Formula & Symmetry & Method & Result \\
\hline
FrV(SO4)2 & P-3 & r2SCAN + SOC & orbital moments (spins along c, V) -0.029 μB; orbital moments (spins along a, V) -0.036 μB \\
Mn2PdS4 & Fd-3m & r2SCAN + SOC & orbital moments (spins along a, Mn) -0.002 μB; orbital moments (spins along a, Pd) 0.062 μB \\